Computed values

La$_{4}$Ni$_{3}$O$_{8}$ (space group I4/mmm) (at 8 GPa) was studied in PBEsol+DMFT, where its electronic heat capacity coefficient γ equals 25.61 mJ/(mol K²).
Within PBEsol+DMFT, Ti2BTe (space group R-3m) (on the lattice of Hf2BTe) is found to have an electronic heat capacity coefficient γ of 8.848 mJ/(mol K²).
Within PBEsol+DMFT, LuS$_{4}$V (space group C2/c) is found to have an electronic heat capacity coefficient γ of 0.984 mJ/(mol K²).
Within PBEsol+DMFT, NbTe$_{4}$ (space group P4/mcc) (-0.75% biaxial strain in the (100) plane) is found to have an electronic heat capacity coefficient γ of 3.245 mJ/(mol K²).